Crystal, Space group, System, Theory, Remark, Result, measured
monoclinic Pd3Cu2Zn4 intermetallic, C2/m, -, DFT (r2SCAN), -, permittivity at 633 nm (ε1) -12; permittivity at 633 nm (ε2) 8.5, -
AgF3, Im-3, "neutral O interstitial, 32-atom cell", DFT (PBEsol), -, density of states within about 0.4 eV of the Fermi level 0.323 states/eV per atom, -
orthorhombic calcium silver germanide Ca3Ag4Ge4, Immm, -, DFT (r2SCAN), -, absorption of a small sphere in water (400 to 700 nm) 15 μm²/μm³; absorption of a small sphere in water (700 to 1350 nm) 11 μm²/μm³, -
CsCl-type HgCa, Pm-3m, -, PBEsol + SOC, -, plasma energy 5.6 eV; root mean square Fermi speed 0.71 ×10⁶ m/s; states of both spins at Fermi level 0.61 per eV per atom; electron phonon coupling lambda 0.40; transport electron phonon coupling 0.49; phonon energy below which half of the transport coupling lies 5.8 meV, -
triclinic In3Ga4Sn2 intermetallic, P-1, -, DFT (r2SCAN), -, plasma frequency 6.27 eV; rms Fermi velocity 9.72 ×10⁵ m/s; resistivity times mean free path 13.1 ×10⁻¹⁶ Ω m²; lowest plasma frequency 5.07 eV; highest plasma frequency 7.55 eV; resistivity times mean free path along best axis 9.53 ×10⁻¹⁶ Ω m², -
tetragonal hafnium niobium silicide HfNbSi, I4/mmm, -, DFT (r2SCAN), -, "electrons per atom (filled shells, Hf 5d) 3.1; band centre from the Fermi level (filled shells, Hf 5d) -2.06 eV; electrons per atom (filled shells, Nb 4d) 4.3; band centre from the Fermi level (filled shells, Nb 4d) -2.22 eV; electrons per atom (filled shells, Si 3p) 3.0; band centre from the Fermi level (filled shells, Si 3p) -3.09 eV", -
Rh(111)/ZrN(110) (rock salt type), -, -, r2SCAN+rVV10, -, work of separation 3.82 J/m²; work of adhesion (at most twice the metal's surface energy) 3.82 J/m²; contact angle 64.5 degrees; spacing 2.14 Å, -
AlGaN2(010) [Pmc21] [wurtzite (10-10)]/Ag2SeO4(001) [Fddd] junction, -, -, r2SCAN+rVV10 with HSE06 band edges, -, valence offset (film less substrate) -0.27 eV; conduction offset (film less substrate) 2.09 eV, -
monoclinic silver magnesium fluoride AgMgF4, P21/c, -, DFT (r2SCAN), -, theoretical least direct gap 1.07 eV, -
monoclinic IrAsS4, C2/m, calculated at 300 K, r2SCAN+rVV10, -, cubic forces at classical thermal displacements percent of harmonic 13; four phonon percent of heat carrying phonons scattering 4; tunnelling percent of conductivity 0.00, -
amorphous Nb54Hf46 oxide, -, -, r2SCAN+rVV10, a learned potential made the glass, electronic dielectric constant 4.33; static dielectric constant 18.1, -
triclinic MgSb6S8I4, P-1, -, r2SCAN+rVV10, -, field gradient Vzz (Mg) -0.74 ×10²¹ V/m²; field gradient's asymmetry (Mg) 0.43; quadrupole coupling size (Mg) 3.54 MHz; highest NQR line (Mg) 1.03 MHz, -
tetragonal tungsten oxide tetrafluoride, I4, -, r2SCAN and r2SCAN+rVV10, signs depend on the cell's orientation, electrons' part of the Pockels coefficient (r33) 2.67 pm/V; electrons' part of the Pockels coefficient (r13) 0.73 pm/V; electrons' part of the Pockels coefficient (r51) 0.58 pm/V; electrons' part of the Pockels coefficient (r41) 0.00 pm/V, -
tetragonal barium strontium gold oxide BaSr4Au2O8, I4/mmm, gold vacancy defect (VAu), r2SCAN with HSE06 band edges, -, zero phonon line (hole capture at charge -1) 1.51 eV, -
willemite-type zinc germanate, -, -, hybrid DFT (HSE06), -, lattice constant a 14.314 Å; lattice constant c 9.542 Å, "a = 14.19, c = 9.46 Å (R-3)"
rhombohedral yttrium titanium nitride Y5Ti3N8, R-3m, +1.6% uniaxial deformation along [1-100], DFT (PBEsol), -, "density of states within about 0.4 eV of the Fermi level 0.274 states/eV per atom; energy relative to the unstrained cell 3.269 meV/atom; uniaxial stress, positive in tension 5.316 GPa", -
PrNiSb2, P4/nmm, -, DFT (r2SCAN), -, density 7.67 g/cm³, -
Heusler InPd2Mg, -, -, DFT (r2SCAN), -, colour CIELAB (L*) 82; colour CIELAB (a*) 6; colour CIELAB (b*) 29; colour CIELAB (C*) 29, -
orthorhombic rubidium tetracyanoplatinate(II), Imma, -, r2SCAN+rVV10, -, density 3.49 g/cm³; energy above competing phases 26 meV/atom; cohesive energy 5.51 eV/atom, -
trigonal Mg6Ag10Zn intermetallic, P-31m, -, DFT (r2SCAN), -, nearest neighbours (Mg–Ag) 2.74 Å; nearest neighbours (Ag–Ag) 2.81 Å; nearest neighbours (Mg–Zn) 2.97 Å, -
tetragonal Zr4TaAl3 intermetallic, I4/mcm, (001)-oriented surface, DFT (r2SCAN), -, surface energy 2.0 J/m², -
orthorhombic Mn3Pt4Zn intermetallic, Pmmm, -, DFT (r2SCAN), -, field gradient Vzz (Zn) -1.27 ×10²¹ V/m²; field gradient's asymmetry (Zn) 0.20; quadrupole coupling size (Zn) 3.75 MHz; highest NQR line (Zn) 1.11 MHz, -
tetragonal Sc2O2Te(103) surface, I4/mmm, terminated by O over Sc2Te, DFT (r2SCAN), -, tensile surface stress averaged over directions 1.5 N/m, -
LaAgSb2, P4/nmm, -, r2SCAN+rVV10, -, density 7.70 g/cm³, -
rhombohedral Ba4Ag2Ga intermetallic, R-3m, -, DFT (r2SCAN), -, plasma frequency 2.43 eV; rms Fermi velocity 3.72 ×10⁵ m/s; resistivity times mean free path 32.4 ×10⁻¹⁶ Ω m²; lowest plasma frequency 2.40 eV; highest plasma frequency 2.44 eV; resistivity times mean free path along best axis 31.6 ×10⁻¹⁶ Ω m², -
KGeB3, R-3m, temperature: 300, Boltzmann equation in the hybrid HSE06, -, "mean lattice thermal conductivity at 300 K by the Boltzmann equation in HSE06 26.31 W/(m K); lattice thermal conductivity in its worst direction at 300 K by the Boltzmann equation in HSE06 16.12 W/(m K); ratio of the best direction's lattice thermal conductivity to the worst's at 300 K by the Boltzmann equation in HSE06 1.95; mean width of the phonons, as a share of their frequency, at 300 K by the Boltzmann equation in HSE06 0.40 %; share of the lattice thermal conductivity that is tunnelling between modes at 300 K by the Boltzmann equation in HSE06 0.60 %", -
Cu(111)/ZrO2(001) (tetragonal zirconia structure), -, -, r2SCAN+rVV10 with HSE06 band edges, -, electron barrier 1.13 eV, "Cu on ZrO2: Schottky barrier for electrons = 3.25 eV (ALD film on (100) Si, internal photoemission)"
Fe2BP3O12, P63/m, -, r2SCAN+U, -, Curie Weiss temperature -40 K, -
monoclinic calcium iron platinum oxide Ca2FePtO6, P21/c, -, r2SCAN+U, -, states at the Fermi level per eV per atom of its element (Ca 3d) 0.055; states at the Fermi level per eV per atom of its element (Fe 3d) 0.13; states at the Fermi level per eV per atom of its element (Pt 5d) 1.55; states at the Fermi level per eV per atom of its element (O 2p) 0.51, -
BaCa2Mg2Sn2, R-3m, -, DFT (r2SCAN), -, interband ε2 (0.5 eV) 2.3; interband ε2 (0.75 eV) 7.6; interband ε2 (1 eV) 12; interband ε2 (1.25 eV) 11; interband ε2 (1.5 eV) 13; interband ε2 (2 eV) 20, -
rhombohedral lithium bismuth telluride LiBiTe2, R-3m, -, PET-OMAD-S (machine-learned potential), -, lowest optical phonon at the zone centre (negative if imaginary) 59.77 cm⁻¹, -
zircon-type cerium orthovanadate, -, -, r2SCAN+U, -, electron mass (in the ab plane) 1.5 m_e; electron mass (along c) 1.2 m_e, -